Simulation summary

We ran r2SCAN+rVV10 on the GdAlO3(110)/BeSiN2(010) interface and found that its work of separation W_sep is 2.40 J/m2, its closest atomic contact across the interface is 1.68 Å and its interface dipole is -2.05 eV.
When Ba2SrY2Cu2PtO10 (C2/m) is calculated with r2SCAN+U, the largest local spin moment inside an integration sphere is 0.64 Bohr magnetons.
We ran a dielectric-dependent hybrid + spin-orbit coupling on the interface of LaAlO3 with NaTaO3, strained to NaTaO3 (001) and found that its VBO (first layer − the second layer) is 0.406 eV, its theoretical band gap Eg of the first layer is 5.395 eV and its theoretical band gap Eg of the second layer is 4.481 eV.
When ScCr(BO3)2 (R-3) is calculated with r2SCAN, Reuss's bound at 300 K, the r2SCAN-calculated K_Reuss at 300 K is 181.0 GPa.
We ran r²SCAN on Hf3ZrNi2 (Cmcm) and found that its ε1 at 633 nm is -7.2 and its imaginary permittivity ε″ at 633 nm is 22.
When Au2AsPSe8 (C2) is calculated with vdW-DF2, the theoretical Eg (direct) is 0.557 eV.
We ran r²SCAN on intermetallic ZrCrGa5 (P4/mmm) and found that its theoretical band gap is 0.00 eV.
We ran PET-OMat-S (machine-learned potential) on intermetallic Hf2ZrPb3 (Cmmm) (remark: without LO-TO splitting) and found that its ω_max(Γ) is 184 1/cm.
We ran r²SCAN on Y6P2NS3 (C2/m) and found that its plasma frequency is 3.43 eV, its Fermi velocity vF (rms) is 5.50 ×10⁵ m/s, its product of resistivity and mean free path is 24.4 ×10⁻¹⁶ Ω m², its lowest Drude plasma frequency is 3.24 eV, its largest principal plasma frequency is 3.65 eV and its product of resistivity and electron mean free path along the most favourable axis is 21.7 ×10⁻¹⁶ Ω m².
When the (0 0 1) surface of Sc3TiN3 (scandium titanium nitride) (Cm) is calculated with r²SCAN, the surface energy per unit area is 1.97 J/m2.
When RbBiS2 (R-3m) is calculated with r2SCAN+rVV10, the energy above the convex hull is 0.0 meV per atom, the cohesive energy Ec is 3.32 eV/atom, the density is 5.25 g/cm³ and the formation enthalpy with spin-orbit coupling is -0.845 eV/atom.
When the (10-10) surface of Zr10Ga6N (zirconium gallium nitride) (P-31m) (terminated by 2 Ga, with 2 Zr beneath) is calculated with r²SCAN, the isotropic surface stress f (tensile positive) is 2.5 N/m.